{"formula": "Ca2AsI", "sg": "R-3m, #166", "case": "at 300 kelvin", "xc": "r2SCAN+rVV10", "frequency at 50% cumulative lattice thermal conductivity [cm-1]": 55, "frequency at 90% cumulative lattice thermal conductivity [cm-1]": 167}
{"formula": "TlKSe3", "sg": "Cmc2_1, #36", "xc": "r²SCAN", "mass fraction released as Se in the first step [%]": 16.4}
{"formula": "H2Cd2O3", "sg": "P-3m1, #164", "xc": "HSE06+D3(BJ)", "remark": "without LO-TO splitting", "highest-frequency Γ mode without LO–TO splitting [cm-1]": 3889}
{"formula": "CoMo5Ta6(001) surface", "sg": "Immm, #71", "case": "6.7 Å thick film", "xc": "HSE", "density of states N(E) averaged over approximately EF ± 0.2 eV [states/eV per atom]": 0.694, "spin polarisation near the Fermi level [%]": -7.00, "max. atomic spin moment ms [μB]": 1.902}
{"formula": "Al5CuCo(11-20) surface", "sg": "R3m, #160", "case": "4.2 Å thick film", "xc": "r²SCAN", "mean nearest-neighbour (NN) spacing [Å]": 2.521, "height difference between the highest and lowest nuclei in the film [Å]": 2.929, "shortest interatomic distance [Å]": 2.303}
{"formula": "Hf6RuSn2", "sg": "P-62m", "xc": "r²SCAN", "EFG tensor eigenvalue Vzz for Ru [×10²¹ V/m²]": 17.8, "EFG asymmetry parameter η at the Ru site": 0.00, "Ru quadrupolar coupling magnitude [MHz]": 198, "highest nuclear quadrupole resonance frequency of ruthenium [MHz]": 59.5, "EFG tensor eigenvalue Vzz for Sn [×10²¹ V/m²]": 16.4, "EFG asymmetry parameter η at the Sn site": 0.00}
{"formula": "GaFrO2", "sg": "Ima2, #46", "xc": "r²SCAN", "electron band mass [m₀]": 0.28}
{"formula": "Pt3Te4 (0001) [R-3m] deposited on Cu (100) [Fm-3m], lattice match 3", "xc": "r2SCAN+rVV10", "separation work [J m⁻²]": 1.52, "shortest distance across the interface [Å]": 2.50, "ΔΦ (Pt3Te4 relative to Cu) [eV]": 0.141}
{"formula": "SnIr2P", "sg": "P2_1/c, #14", "xc": "r²SCAN", "CIE L*": 78, "CIELAB a*": -1, "b* value": 1, "chroma C*": 2}
{"formula": "SnRaS2", "sg": "P2_1/c, #14", "xc": "r2SCAN+rVV10", "E_above_hull [meV per atom]": 0.0, "cohesion energy [eV per atom]": 4.29, "mass density [g/cm^3]": 5.55, "ΔHf (incl. SOC) [eV per atom]": -1.458}
{"formula": "PtIr2Zr", "sg": "P4/mmm, #123", "xc": "PET-OMAD-S (machine-learned potential)", "atomic volume [Å³ per atom]": 15.4}
{"formula": "barium rhenium hydride", "sg": "P6_3/mmc, #194", "case": "positive charge carriers (holes)", "xc": "r2SCAN+SOC", "(PF/τ)_max (600 K) [×10¹⁰ W/(m K² s)]": 15, "(PF/τ)_max (900 K) [×10¹⁰ W/(m K² s)]": 24}
{"formula": "FeNaP2O6F2", "sg": "P2_1/c, #14", "xc": "HSE", "calculated minimum direct energy gap [eV]": 4.08}
{"formula": "hafnon (hafnium(IV) silicate)", "case": "positive charge carriers (holes)", "xc": "r2SCAN+SOC", "absolute Seebeck coefficient S(T = 300 K) at doping level N = 1e+18 cm⁻³ [μV/K]": 638, "absolute Seebeck coefficient S(T = 300 K) at doping level N = 1e+19 cm⁻³ [μV/K]": 440, "absolute Seebeck coefficient S(T = 300 K) at doping level N = 1e+20 cm⁻³ [μV/K]": 246, "absolute Seebeck coefficient S(T = 300 K) at doping level N = 1e+21 cm⁻³ [μV/K]": 93}
{"formula": "Heusler Ru2TaGa", "sg": "Fm-3m", "xc": "r²SCAN", "⟨q_Bader⟩(Ru) [e]": -0.90, "⟨q_Bader⟩(Ta) [e]": 1.42, "⟨q_Bader⟩(Ga) [e]": 0.37}
{"formula": "Pd7Al", "sg": "Fm-3m", "case": "neutral Pd vacancy (next to 2 Al and 10 Pd), 32-atom cell", "xc": "WC", "density of states N(E) averaged over approximately EF ± 0.4 eV [states/eV per atom]": 1.135}
{"formula": "MnCr2VTe6", "sg": "P-31c", "case": "(2-1-12) surface", "xc": "r²SCAN", "electron work function [eV]": 5.07}
{"formula": "Sr4Al6O12Te", "sg": "I-43m", "xc": "r²SCAN", "K [GPa]": 87.5}
{"formula": "AlGaSrSe4", "sg": "P4/nbm, #125", "case": "at 300 kelvin", "xc": "r2SCAN+rVV10", "lattice thermal conductivity κL [W/m·K]": 2.9, "lattice thermal conductivity without isotope scattering [W/m·K]": 2.9, "κL at 100 nm grain size [W/m·K]": 2.0, "phononic thermal diffusivity [mm²/s]": 2.0, "volumetric heat capacity at constant volume [MJ/(m³ K)]": 1.46, "specific-heat-weighted anharmonic phonon linewidth in percent of frequency": 1.2}
{"formula": "HRhS2", "sg": "Pmn2_1, #31", "case": "two-dimensional crystal, 1-layer", "xc": "MACE-MPA-0+D3(BJ) (machine-learned potential)", "energy of cleavage [J m⁻²]": 0.53}
{"formula": "UBa2Na2O2S4", "sg": "P-1, #2", "case": "missing O atom (V_O), at the allowed chemical potentials that minimize its formation energy", "xc": "r2SCAN with HSE06 band edges", "remark": "further charges may be stable", "defect formation energy at mid-gap [eV]": 1.40}
{"formula": "Na2CuSe2O8", "sg": "P-1, #2", "xc": "r2SCAN+U", "E_above_hull [meV per atom]": 0.0, "mass density [g/cm^3]": 3.54}
{"formula": "SnNb4C2N", "sg": "P-6m2, #187", "xc": "r²SCAN", "CIE L*": 77, "CIELAB a*": -1, "b* value": 3, "chroma C*": 3}
{"formula": "TaInBa4O8", "sg": "Cmmm, #65", "case": "positive charge carriers (holes)", "xc": "r2SCAN+SOC", "absolute Seebeck coefficient S(T = 600 K) at doping level N = 1e+18 cm⁻³ [μV/K]": 799, "absolute Seebeck coefficient S(T = 600 K) at doping level N = 1e+19 cm⁻³ [μV/K]": 601, "absolute Seebeck coefficient S(T = 600 K) at doping level N = 1e+20 cm⁻³ [μV/K]": 405, "absolute Seebeck coefficient S(T = 600 K) at doping level N = 1e+21 cm⁻³ [μV/K]": 222}